Simulation summary

r²SCAN+rVV10 predicts that Sr5P2O2 (space group Ima2) has a net moment per formula unit of 0.00 μB. DFT (r2SCAN) predicts that trigonal ZrNb3In2C2 (space group P3m1, no. 156) has a net moment per formula unit of 0.00 μB. r²SCAN+U gives tetragonal CaFeO4 (space group I4_1/amd, no. 141) a net moment per formula unit of 0.00 μB. DFT (r2SCAN) gives trigonal Mg2PbN (space group P-3m1, no. 164) (remark: the magnetic order is undecided) a net moment per formula unit of 0.2 μB. DFT (LDA) gives orthorhombic FeCoNi (space group Imm2, no. 44) a net moment per formula unit of 4.88 μB. DFT (r2SCAN) predicts that CuNiF4 (space group Cmmm) has a net moment per formula unit of 0.00 μB. DFT (r2SCAN) gives cubic Ti4Ni5Sb4 (space group P-43m, no. 215) a net moment per formula unit of 0.00 μB. DFT-PBE gives trigonal MnFe2 (space group P-3m1, no. 164) (remark: another spin order may be lower) a net moment per formula unit of 5.14 μB. DFT (r2SCAN) predicts that CoB (space group Cmcm) (remark: the magnetic order is undecided) has a net moment per formula unit of 0.00 μB. BLYP predicts that Ca2FeNiO6 (space group P4/mmm) (remark: another spin order may be lower) has a net moment per formula unit of 3.67 μB. r²SCAN+rVV10 predicts that rhombohedral ScAlO3 (space group R3m, no. 160) has a net moment per formula unit of 0.00 μB. optB86b-vdW predicts that tetragonal NbWO4F2 (space group P4/mmm, no. 123) has a net moment per formula unit of 0.00 μB. DFT (r2SCAN) gives tetragonal Ba2NiGe2O7 (space group P-42_1m, no. 113) (remark: another spin order may be lower) a net moment per formula unit of 2.00 μB. r²SCAN+rVV10 predicts that rhombohedral LaInS2 (space group R-3m, no. 166) has a net moment per formula unit of 0.00 μB. r²SCAN+rVV10 gives monoclinic K2PuSnTe4 (space group P2/m, no. 10) a net moment per formula unit of 0.00 μB. PBE+U predicts that tetragonal Li2Gd2FeGa8 (space group I4/mmm, no. 139) (remark: another spin order may be lower) has a net moment per formula unit of 12.91 μB. r²SCAN+D4 gives cubic SCl4 (space group I-43m, no. 217) a net moment per formula unit of 0.00 μB. DFT-PBEsol predicts that orthorhombic Nb2Mn3Al (space group Cmmm, no. 65) (remark: another spin order may be lower) has a net moment per formula unit of 1.64 μB. DFT (r2SCAN) gives rhombohedral V2Mn3Ge2 (space group R3m, no. 160) a net moment per formula unit of 5.86 μB. r²SCAN+rVV10 predicts that Rb3CeNp2S6 (space group C2/m) has a net moment per formula unit of 9.0 μB. DFT-PBEsol gives cubic CeNi2Zn (space group Fm-3m, no. 225) a net moment per formula unit of 0.00 μB. r²SCAN+D4 gives cubic CdSe (space group F-43m, no. 216) a net moment per formula unit of 0.00 μB. DFT-PBEsol predicts that tetragonal Mn5FeCo4 (space group P4/mmm, no. 123) has a net moment per formula unit of 18.93 μB. DFT-PBEsol predicts that monoclinic CaCuF4 (space group P2_1/c, no. 14) (remark: another spin order may be lower) has a net moment per formula unit of 1.00 μB. r²SCAN+rVV10 gives rhombohedral CsAg (space group R-3m, no. 166) a net moment per formula unit of 0.00 μB. r²SCAN+U predicts that monoclinic Ba2NiPoO6 (space group C2/m, no. 12) has a net moment per formula unit of 0.00 μB. DFT (r2SCAN) predicts that RaMn2Bi2 (space group I4/mmm) has a net moment per formula unit of 0.00 μB. r²SCAN+rVV10 gives CsMnTe2 (space group I-4m2) a net moment per formula unit of 4.0 μB. DFT (r2SCAN) gives β-FeB (space group Pnma) a net moment per formula unit of 0.00 μB. DFT (r2SCAN) predicts that AlB2-type TaB2 has a net moment per formula unit of 0.00 μB. DFT (r2SCAN) gives orthorhombic CeSi5 (space group Immm, no. 71) a net moment per formula unit of 0.26 μB. DFT (r2SCAN) predicts that orthorhombic DyFe4Te4 (space group Cmmm, no. 65) (remark: 4f moments left out) has a net moment per formula unit of 0.00 μB.